With r²SCAN, we obtain for ScVCo2Sb2 (Pmn21) a vibrational free energy F_vib at T = 50 K of 38 meV per atom, a vibrational free energy F_vib at T = 100 K of 36 meV per atom, a vibrational free energy F_vib at T = 200 K of 21 meV per atom, a vibrational free energy F_vib at T = 298 K of -3 meV per atom, a vibrational free energy F_vib at T = 600 K of -120 meV per atom and a vibrational free energy F_vib at T = 1000 K of -334 meV per atom.